DFT results

Mg3Tm3Cr8 (space group Immm, no. 71)
functional: PBE
cell volume V (Z = 2): 520.0 Å³
volume per atom: 18.57 Å³

CaCO3 (space group P3221, no. 154)
functional: HSE06
cell volume V: 182.4 Å³
number of atoms in the cell: 15

RbSbTeSe (space group R3m)
functional: r2SCAN+rVV10
cell volume V (hexagonal axes, Z = 3): 402.0 Å³

HfIrGe2 (space group P4/nmm, no. 129)
functional: HSE06
cell volume V: 135.7 Å³
number of formula units Z: 2
volume per atom: 16.97 Å³

Eu3ReO6(BO3) (space group P63, no. 173)
functional: r2SCAN
cell volume V: 358.4 Å³
number of atoms in the cell: 28
volume per atom: 12.80 Å³

LaPdCu2 (space group R3m, no. 160)
functional: PET-OMat-S (machine-learned potential)
cell volume V (hexagonal axes, Z = 3): 235.4 Å³

Sr5Ta4O15 (space group P-3m1, no. 164)
functional: SevenNet-l3i5 (machine-learned potential)
cell volume V: 330.6 Å³
number of formula units Z: 1

SrO2 (space group I4/mcm, no. 140)
functional: r2SCAN
cell volume V: 163.4 Å³
number of atoms in the cell: 12
volume per atom: 13.62 Å³

LuAu2In2 (space group I4/mmm)
functional: r2SCAN
cell volume V: 222.3 Å³
number of formula units Z: 2
volume per atom: 22.23 Å³

K2TiMoN4 (space group Pca21, no. 29)
functional: HSE06
cell volume V: 1100 Å³
number of formula units Z: 8

ScBiO3 (space group R3c)
functional: PBE
cell volume V (hexagonal axes, 30 atoms): 423.5 Å³

defect chalcopyrite CdAl2Te4 (space group I-4)
functional: LDA
cell volume V: 427.0 Å³
number of atoms in the cell: 14

BaZrCo2 (space group P4/mmm)
functional: PBEsol
cell volume V: 75.70 Å³
number of formula units Z: 1

C15 UIr2
functional: mBEEF
remark: doubtful
cell volume V (24 atoms): 400.7 Å³

Sn2Si3Ge5 (space group R3m)
functional: r2SCANh
cell volume V (hexagonal axes): 718.9 Å³
number of formula units Z: 3

Cu2InAlS3Te (space group P1)
functional: PBEsol
cell volume V: 171.0 Å³
number of formula units Z: 1